Calculated properties

| crystal | symmetry | expt. | theory | remark | result |
|---|---|---|---|---|---|
| hexagonal Zr$_{6}$SnSi$_{2}$ | P$\bar{6}$2m | - | DFT-r2SCAN | - | density 6.39 g/cm³; energy above competing phases 37 meV/atom; cohesive energy 5.91 eV/atom; states at Fermi level 0.39 per eV per atom |
| monoclinic Cu$_{3}$ScO$_{6}$ | C2/m | - | DFT-r2SCAN | - | density 4.67 g/cm³; energy above competing phases 129 meV/atom; cohesive energy 4.58 eV/atom |
| orthorhombic Co$_{2}$Ni | Pnma | - | DFT-PBEsol | - | density 9.42 g/cm³; states at Fermi level 0.81 per eV per atom |
| orthorhombic SrTiO | Ibam | - | DFT-r2SCAN | - | density 4.83 g/cm³; energy above competing phases 80 meV/atom; cohesive energy 5.03 eV/atom; states at Fermi level 0.34 per eV per atom |
| hexagonal La$_{5}$Ga$_{3}$ | P6$_{3}$/mcm | - | DFT-r2SCAN | - | density 5.997 g/cm³; mean distance to the nearest neighbour 3.182 Å; lattice constant a 8.945 Å; lattice constant c 7.221 Å; mean distance from the La site to its first shell of neighbours 3.280 Å |
| monoclinic CuV$_{2}$(PO$_{4}$)$_{3}$ | C2 | - | r²SCAN+U | - | density 3.48 g/cm³ |
| B$_{32}$Ta$_{68}$ amorphous alloy | - | - | DFT-r2SCAN | a learned potential made the glass | density 14.5 g/cm³ |
| amorphous Sb7Se84S9 | - | - | r²SCAN+rVV10 | - | density 4.186 g/cm³; Young's modulus 12.087 GPa; mean bond length 2.391 Å |
| triclinic C$_{26}$H$_{26}$O$_{2}$N$_{10}$S$_{14}$ | P$\bar{1}$ | - | r²SCAN+D4 | - | density 1.66 g/cm³; energy above competing phases 288 meV/atom |
| rhombohedral CsYIn$_{2}$I$_{6}$ | R3 | - | DFT-r2SCAN | - | density 4.048 g/cm³; mean distance to the nearest neighbour 3.198 Å; lattice constant a 8.636 Å; lattice constant c 23.11 Å; mean distance from In to its 6 nearest neighbours 3.472 Å |
| rhombohedral NaHgF$_{3}$ | R3c | - | rev-vdW-DF2 | - | density 6.16 g/cm³; energy above competing phases 3 meV/atom |
| tetragonal CaAu$_{3}$BiF$_{2}$ | P4mm | - | DFT-r2SCAN | - | density 10.03 g/cm³; energy above competing phases 401 meV/atom; cohesive energy 3.76 eV/atom; states at Fermi level 0.22 per eV per atom |
| a-As$_{31}$Ge$_{25}$Se$_{44}$ | - | - | r²SCAN+rVV10 | a learned potential made the glass | density 4.47 g/cm³ |
| rhombohedral Fe$_{3}$Ni$_{2}$ | R$\bar{3}$m | - | DFT-r2SCAN | - | density 8.27 g/cm³; energy above competing phases 79 meV/atom; cohesive energy 4.67 eV/atom; states at Fermi level 0.93 per eV per atom |
| a-As$_{20}$In$_{18}$Se$_{62}$ | - | - | r²SCAN+rVV10 | a learned potential made the glass | density 4.90 g/cm³ |
| cubic cobalt(II) oxide | Fm$\bar{3}$m | density 6.45 g/cm³ (cubic, 298 K), cohesive energy 911.8 kJ/mol (298 K) | DFT-r2SCAN | - | density 6.58 g/cm³; energy above competing phases 120 meV/atom; cohesive energy 4.86 eV/atom |